* Ca1 Cl5 Cs1 Tl2 (space group Immm): r²SCAN + spin-orbit coupling valence spin splitting 0.00 meV, valence spin splitting coefficient α 0.00 eV Å, conduction spin splitting 0.00 meV, conduction spin splitting coefficient α 0.00 eV Å